{"compound": "InGaTeS", "space_group": "Pm", "system": "ordered Pm structure with 0% unlike-atom pairs", "method": "rev-vdW-DF2", "energy relative to the Pm order with 100% unlike pairs [meV/atom]": 8.020}